Calculated properties

Calculations on SrFeOS (space group P2$_{1}$/m) with r²SCAN yield a B$_{0}$ of 75 GPa. With r2SCAN+D3, we obtain for Mg7Si4O14(OH)2 (space group C2) (remark: in the model cell's axes, which needn't be the real crystal's) an elastic stiffness coefficient c$_{11}$ of 276 GPa, an elastic stiffness coefficient c$_{12}$ of 70.5 GPa, an elastic stiffness coefficient c$_{13}$ of 93.0 GPa, an elastic stiffness coefficient c$_{33}$ of 299 GPa, an elastic stiffness coefficient c$_{44}$ of 96.5 GPa and an elastic stiffness coefficient c$_{66}$ of 90.8 GPa. In experiments on ZnSiN2 (Pna21), the refractive index is 2.179 (film, at 676.4 nm, in the basal plane, TE min guided mode, assumed to be n_x). With GGA-PBEsol, we obtain for ZnSiN$_{2}$ (space group R3m) (remark: doubtful) a one-third of the trace of the high-frequency dielectric tensor of 6.029 and an isotropically averaged refractive index n(λ → ∞) of 2.455. Calculations on a (152) slab of ordered In$_{0.4}$Ga$_{0.6}$Sb$_{0.6}$As$_{0.4}$ (space group Imm2) with r2SCAN+rVV10 yield a surface energy of 0.69 J/m². Calculations on AlTi4N3 (space group P63/mmc) with r²SCAN yield a compressive thermal stress along a per unit temperature rise in a fixed cell at room temperature of 4.5 MPa/K, a thermal pressure coefficient along the b axis at room temperature of 4.5 MPa/K and a compressive thermal stress along c per unit temperature rise in a fixed cell at room temperature of 4.2 MPa/K. Calculations on Sn2S3Se (space group P-1) with r2SCAN+D3(BJ) (remark: without LO-TO splitting) yield a highest-frequency Γ mode without LO–TO splitting of 331 cm-1. Calculations on MnCo$_{3}$Pt$_{2}$Ni$_{2}$ (space group P$\bar{4}$m2) with GGA-PBEsol yield a Hill shear modulus of 103.9 GPa, a Young's modulus (Voigt–Reuss–Hill average) of 268.1 GPa, an elastic stiffness coefficient c$_{11}$ of 299.3 GPa, an elastic stiffness coefficient c$_{12}$ of 169.5 GPa, an elastic stiffness coefficient c$_{13}$ of 171.8 GPa and an elastic stiffness coefficient c$_{33}$ of 294.5 GPa. Calculations on an arsenic-on-selenium antisite defect (As$_\text{Se}$) in monoclinic As$_{2}$Se$_{3}$ (space group P2$_{1}$/c) (Wyck. 4e, frac. coords [0.13, 0.62, 0.6]) with HSE (remark: further charges may be stable) yield a (+1/0) donor level above the valence band of 0.92 eV, a (+1/0) donor level below the conduction band of 1.16 eV, a (0/-1) acceptor level above the valence band of 1.07 eV and a (0/-1) acceptor level below the conduction band of 1.00 eV. With r2SCAN+rVV10 shifted to the HSE06 gap, we obtain for Fr$_{4}$KBr$_{5}$ (space group I4/m) a long-wavelength index of refraction of 1.65, an electronic dielectric constant of 2.72, a refractive index at a wavelength of 589 nm of 1.68, a zero-frequency electronic birefringence Δn(0) of 0.001, a Δn at 589 nm of 0.001 and an Abbe number (ν$_{d}$) of 37. With r2SCAN+U, we obtain for K$_{2}$Mn(SO$_{4}$)$_{2}$·2H$_{2}$O (space group P$\bar{1}$) an elastic tensor component C$_{11}$ of 60.2 GPa, an elastic tensor component C$_{12}$ of 19.5 GPa, an elastic tensor component C$_{13}$ of 39.2 GPa, an elastic tensor component C$_{22}$ of 58.8 GPa, an elastic tensor component C$_{23}$ of 17.2 GPa and an elastic tensor component C$_{33}$ of 82.1 GPa. With r2SCAN+rVV10 with HSE06 band edges, we obtain for cubic CaF$_{2}$(111) on InSe(0001) [P6$_{3}$/mmc] a valence band offset (film relative to the substrate) of -3.55 eV and a conduction band offset (film relative to the substrate) of 4.82 eV. Calculations on RhPd14Sn (space group Amm2) with r²SCAN yield a formation energy from the elements of -0.09 eV per atom. With HSE, we obtain for Cs3Sn2Br3Cl4 (space group Immm) a calculated min. direct gap of 1.39 eV, a calculated E$_{gap}$ with SO coupling of 1.25 eV and a calculated spin-orbit-corrected direct band-gap energy of 1.25 eV. Calculations on YSc2Ir3 (space group P4/mmm) with r²SCAN yield a partial DOS of Y 4d states at E$_{F}$ per eV and Y atom of 0.19, a partial DOS of Sc 3d states at E$_{F}$ per eV and Sc atom of 0.12 and a partial DOS of Ir 5d states at E$_{F}$ per eV and Ir atom of 0.30. Calculations on the (100) surface of GaI2 (space group C2) (8.2 Å film) with rMS-RPBEl yield a calculated E$_{g}$ of 2.90 eV. With r²SCAN, we obtain for Ti3Ni12Sb (space group P4/mmm) a Sb 5p orbital occupancy per atom of 3.6 and an occupied Sb 5p band center relative to the Fermi level of -5.53 eV. Calculations on a neutral vacancy on the nitrogen sublattice (V$_\text{N}$) (site 4 of 4) in ordered Al$_{0.75}$Ga$_{0.25}$N (space group P3m1) (32-atom supercell) with GGA-PBEsol yield a calculated gap between the highest occupied and lowest unoccupied levels of 0.000 eV. Calculations on RuAgCo$_{2}$Al$_{4}$ (space group I4/mmm) with HSE yield an elastic stiffness coefficient c$_{33}$ of 265.8 GPa, an elastic stiffness coefficient c$_{44}$ of 112.7 GPa, a VRH Poisson's ratio of 0.250, a longitudinal sound velocity v$_{l}$ (polycrystalline) of 6.789 km s⁻¹, a transverse elastic wave velocity in the polycrystal of 3.917 km s⁻¹ and an elastic Debye temperature θ$_{D}$ of 554.3 K. Calculations on a (101) slab of RbCo$_{2}$Se$_{2}$ (space group I4/mmm) (film 3.7 angstroms in thickness) with HSE (remark: doubtful) yield a workfunction of 4.10 eV. Calculations on TiMnRhSi (space group F$\bar{4}$3m) with r²SCAN yield a mean Bader effective charge Q$_{B}$ of Ti of 1.40 e, a mean Bader effective charge Q$_{B}$ of Mn of -0.13 e, a mean Bader effective charge Q$_{B}$ of Rh of -1.27 e and a mean Bader effective charge Q$_{B}$ of Si of 0.00 e. With r2SCAN+rVV10 with HSE06 band edges, we obtain for the tetragonal MoSi$_{2}$(001)/orthorhombic ScAlN$_{2}$(010) [wurtzite (10-10)] contact (remark: this method failed a lab check: a barrier's change between two metals on one substrate) a φ$_{Bn}$ of 1.23 eV and a φ$_{Bp}$ of 2.98 eV. Calculations on YGe$_{3}$ (space group Cmcm) (ε$_{biax}$ = +1.6% in the (010) plane) with GGA-PBEsol yield a lattice parameter along the a axis of 4.054 angstrom, a length of lattice vector b of 20.49 angstrom, a c-axis lattice parameter of 3.938 angstrom, a volumetric mass density of 6.229 g/cm^3, a mean distance to the closest neighbouring atom of 2.618 angstrom and a minimum first-shell coordination distance d$_{min}$ of Y of 2.951 angstrom. Calculations on SnVAsO6 (space group P312) with HISS (remark: not the ground state; doubtful) yield a calculated E$_{g}$ of 2.69 eV. With r2SCAN+U, we obtain for CuMoF$_{6}$ (space group P$\bar{1}$) a B$_{0}$ of 31 GPa.